Ti2MnFe (Fm-3m) / r²SCAN (remark: metallic, and in good metals electrons carry most of the heat) / B/G 1.23 / vl 4.42 km/s / transverse speed of sound 2.76 km/s / mean sound speed 3.04 km/s / Debye temperature 375 K / minimal lattice thermal conductivity (k_min) 0.95 W/m·K
YCo2Cu (R3m) / r²SCAN (remark: metallic, and in good metals electrons carry most of the heat) / B/G 2.53 / vl 4.87 km/s / transverse speed of sound 2.48 km/s / mean sound speed 2.77 km/s / Debye temperature 325 K / minimal lattice thermal conductivity (k_min) 0.84 W/m·K
Sc2HfRu3 (P-3m1) / r²SCAN (remark: metallic, and in good metals electrons carry most of the heat) / B/G 2.28 / vl 5.32 km/s / transverse speed of sound 2.80 km/s / mean sound speed 3.13 km/s / Debye temperature 366 K / minimal lattice thermal conductivity (k_min) 0.94 W/m·K
SrZnS2 (Pnma) / r²SCAN / B/G 1.85 / vl 4.51 km/s / transverse speed of sound 2.53 km/s / mean sound speed 2.81 km/s / Debye temperature 292 K / minimal lattice thermal conductivity (k_min) 0.64 W/m·K
Sc4RuIr2 (R-3m) / r²SCAN (remark: metallic, and in good metals electrons carry most of the heat) / B/G 2.82 / vl 4.77 km/s / transverse speed of sound 2.34 km/s / mean sound speed 2.63 km/s / Debye temperature 296 K / minimal lattice thermal conductivity (k_min) 0.75 W/m·K
CaIrAl (Pbcm) / r²SCAN (remark: metallic, and in good metals electrons carry most of the heat) / B/G 2.38 / vl 4.31 km/s / transverse speed of sound 2.24 km/s / mean sound speed 2.50 km/s / Debye temperature 274 K / minimal lattice thermal conductivity (k_min) 0.66 W/m·K
Co4GaSe8 (F-43m) / r²SCAN (remark: metallic, and in good metals electrons carry most of the heat) / B/G 3.93 / vl 3.94 km/s / transverse speed of sound 1.72 km/s / mean sound speed 1.94 km/s / Debye temperature 215 K / minimal lattice thermal conductivity (k_min) 0.57 W/m·K
Sc2ZrGa6 (P6/mmm) / r²SCAN (remark: metallic, and in good metals electrons carry most of the heat) / B/G 1.72 / vl 5.24 km/s / transverse speed of sound 3.00 km/s / mean sound speed 3.33 km/s / Debye temperature 382 K / minimal lattice thermal conductivity (k_min) 0.93 W/m·K
C14H8AgN3O3 (P-1) / r²SCAN+rVV10 / B/G 2.69 / vl 3.42 km/s / transverse speed of sound 1.71 km/s / mean sound speed 1.91 km/s / Debye temperature 257 K / minimal lattice thermal conductivity (k_min) 0.77 W/m·K
Mg4WRh5 (P4/mmm) / r²SCAN (remark: metallic, and in good metals electrons carry most of the heat) / B/G 2.23 / vl 5.06 km/s / transverse speed of sound 2.68 km/s / mean sound speed 3.00 km/s / Debye temperature 364 K / minimal lattice thermal conductivity (k_min) 0.97 W/m·K
RhSi4 (P3121) / r²SCAN (remark: metallic, and in good metals electrons carry most of the heat) / B/G 2.05 / vl 7.00 km/s / transverse speed of sound 3.80 km/s / mean sound speed 4.24 km/s / Debye temperature 510 K / minimal lattice thermal conductivity (k_min) 1.3 W/m·K
WPd6In (P4/mmm) / r²SCAN (remark: metallic, and in good metals electrons carry most of the heat) / B/G 2.48 / vl 4.81 km/s / transverse speed of sound 2.46 km/s / mean sound speed 2.76 km/s / Debye temperature 330 K / minimal lattice thermal conductivity (k_min) 0.87 W/m·K
ScHf2Zr3N6 (C2/m) / r²SCAN (remark: metallic, and in good metals electrons carry most of the heat) / B/G 1.56 / vl 7.36 km/s / transverse speed of sound 4.33 km/s / mean sound speed 4.80 km/s / Debye temperature 628 K / minimal lattice thermal conductivity (k_min) 1.7 W/m·K
Sc8PdAg2 (C2/m) / r²SCAN (remark: metallic, and in good metals electrons carry most of the heat) / B/G 2.18 / vl 5.03 km/s / transverse speed of sound 2.69 km/s / mean sound speed 3.00 km/s / Debye temperature 320 K / minimal lattice thermal conductivity (k_min) 0.74 W/m·K
HfZr3Sn2C2 (P3m1) / r²SCAN (remark: metallic, and in good metals electrons carry most of the heat) / B/G 1.58 / vl 5.57 km/s / transverse speed of sound 3.27 km/s / mean sound speed 3.62 km/s / Debye temperature 412 K / minimal lattice thermal conductivity (k_min) 0.98 W/m·K
Mn5SiC (Cmcm) / r²SCAN (remark: metallic, and in good metals electrons carry most of the heat) / B/G 1.37 / vl 6.27 km/s / transverse speed of sound 3.82 km/s / mean sound speed 4.22 km/s / Debye temperature 561 K / minimal lattice thermal conductivity (k_min) 1.5 W/m·K
CuC3N7H4 (P-1) / r²SCAN+rVV10 / B/G 2.51 / vl 3.74 km/s / transverse speed of sound 1.91 km/s / mean sound speed 2.14 km/s / Debye temperature 287 K / minimal lattice thermal conductivity (k_min) 0.86 W/m·K
CH4O2N2 (P212121) / r²SCAN+rVV10 / B/G 2.85 / vl 5.21 km/s / transverse speed of sound 2.55 km/s / mean sound speed 2.86 km/s / Debye temperature 427 K / minimal lattice thermal conductivity (k_min) 1.4 W/m·K
FeSO3 (R-3) / r²SCAN+U / B/G 2.52 / vl 5.65 km/s / transverse speed of sound 2.88 km/s / mean sound speed 3.23 km/s / Debye temperature 416 K / minimal lattice thermal conductivity (k_min) 1.2 W/m·K
BaMg8Zn4 (I4/mmm) / r²SCAN (remark: metallic, and in good metals electrons carry most of the heat) / B/G 1.45 / vl 4.86 km/s / transverse speed of sound 2.91 km/s / mean sound speed 3.22 km/s / Debye temperature 346 K / minimal lattice thermal conductivity (k_min) 0.77 W/m·K
LaSn2Sb (P4/mmm) / r²SCAN+rVV10 (remark: metallic, and in good metals electrons carry most of the heat) / B/G 2.65 / vl 3.49 km/s / transverse speed of sound 1.75 km/s / mean sound speed 1.96 km/s / Debye temperature 194 K / minimal lattice thermal conductivity (k_min) 0.43 W/m·K
rhombohedral BiAlO3 / r²SCAN / B/G 1.86 / vl 5.20 km/s / transverse speed of sound 2.91 km/s / mean sound speed 3.24 km/s / Debye temperature 432 K / minimal lattice thermal conductivity (k_min) 1.2 W/m·K
ScMg3Au2 (Pmc21) / r²SCAN (remark: metallic, and in good metals electrons carry most of the heat) / B/G 3.61 / vl 3.71 km/s / transverse speed of sound 1.67 km/s / mean sound speed 1.88 km/s / Debye temperature 207 K / minimal lattice thermal conductivity (k_min) 0.54 W/m·K
La2RhSi (P21/m) / r²SCAN (remark: metallic, and in good metals electrons carry most of the heat) / B/G 3.53 / vl 3.77 km/s / transverse speed of sound 1.71 km/s / mean sound speed 1.93 km/s / Debye temperature 196 K / minimal lattice thermal conductivity (k_min) 0.47 W/m·K